First-principles data

DFT-r2SCAN predicts that Ca2Mg3Al (R-3m, #166) has a states at the Fermi level per eV per atom of its element (Ca 3d) of 0.75 and a states at the Fermi level per eV per atom of its element (Al 3p) of 0.57.
DFT-r2SCAN predicts that Ti3Mn3Ge2Si (P-62m, #189) has a states at the Fermi level per eV per atom of its element (Ti 3d) of 0.64, a states at the Fermi level per eV per atom of its element (Mn 3d) of 0.36, a states at the Fermi level per eV per atom of its element (Ge 4s) of 0.004, a states at the Fermi level per eV per atom of its element (Ge 4p) of 0.12 and a states at the Fermi level per eV per atom of its element (Si 3p) of 0.33.
r2SCAN+rVV10 predicts that LaYSe2 (R3m, #160) has a states at the Fermi level per eV per atom of its element (La 5d) of 0.46, a states at the Fermi level per eV per atom of its element (La 4f) of 0.11, a states at the Fermi level per eV per atom of its element (Y 4d) of 0.35 and a states at the Fermi level per eV per atom of its element (Se 4p) of 0.024.
DFT-r2SCAN predicts that ScCu2Au (I4/mmm, #139) has a states at the Fermi level per eV per atom of its element (Sc 3d) of 0.64, a states at the Fermi level per eV per atom of its element (Cu 3d) of 0.070 and a states at the Fermi level per eV per atom of its element (Au 5d) of 0.072.